SrCuZn (C2/m) by r2SCAN -> hull distance 36 meV/atom, cohesive energy Ec 2.52 eV atom⁻¹, density of states at the Fermi energy 0.58 per eV per atom, γ_bare 4.11 mJ/(mol K²), density 5.30 g/cm3
orthorhombic SrLaRh2O6 (#31) by r2SCAN -> hull distance 2 meV/atom, cohesive energy Ec 5.49 eV atom⁻¹, density of states at the Fermi energy 0.39 per eV per atom, γ_bare 9.1 mJ/(mol K²), density 7.12 g/cm3
tetragonal Ti4VGa5 (#123) by r2SCAN -> hull distance 12 meV/atom, cohesive energy Ec 4.24 eV atom⁻¹, density of states at the Fermi energy 0.53 per eV per atom, γ_bare 12.5 mJ/(mol K²), density 6.45 g/cm3
orthorhombic Ca3RhAg (#69) by r2SCAN -> hull distance 26 meV/atom, cohesive energy Ec 3.22 eV atom⁻¹, density of states at the Fermi energy 0.48 per eV per atom, γ_bare 5.70 mJ/(mol K²), density 4.25 g/cm3